DFT results

formula  symmetry  functional  result
PtCo3V2  Cmmm, No. 65  MACE-MPA-0 (machine-learned potential)  cell volume V 147.1 Å³; number of formula units Z 2; volume per atom 12.26 Å³
BaSrLi2S2F2  P4mm  DFT-LDA  cell volume V 139.9 Å³; number of formula units Z 1
AlGaP2  R-3m, No. 166  r2SCAN+rVV10  cell volume V (hexagonal axes) 494.7 Å³; number of formula units Z 6
AlGa4BSb6  Cm, No. 8  DFT (PBEsol)  cell volume V (24 atoms) 640.7 Å³
VPt  P4/nmm  PET-OMAD-S (machine-learned potential)  cell volume V (4 atoms) 56.47 Å³
Ru2CaBa3O9  P63/mmc, No. 194  r2SCAN meta-GGA  cell volume V (30 atoms) 440.7 Å³
MnMg3O4  Pmmm, No. 47  HSE06 hybrid DFT  cell volume V (Z = 1) 77.68 Å³
TiGe3C4  P3m1, No. 156  DFT-LDA  cell volume V 95.47 Å³; number of formula units Z 1